Computed values

Within DFT-r2SCAN, RhSn3Sr3 in C2/m is found to have a hull distance of 29 meV/atom, a cohesive energy (E_coh) of 3.67 eV/atom, a D(EF) of 0.52 per eV per atom, an unenhanced Sommerfeld coefficient γ of 8.61 mJ/(mol K²), a crystallographic density Dx of 5.64 g/cm^3 and a formation energy per atom including spin-orbit coupling of -0.727 eV/atom.
Within DFT-r2SCAN, Ni5Rh6W in C2/m is found to have a hull distance of 79 meV/atom, a cohesive energy (E_coh) of 5.35 eV/atom, a D(EF) of 1.08 per eV per atom, an unenhanced Sommerfeld coefficient γ of 30.5 mJ/(mol K²), a crystallographic density Dx of 11.88 g/cm^3 and a formation energy per atom including spin-orbit coupling of -0.023 eV/atom.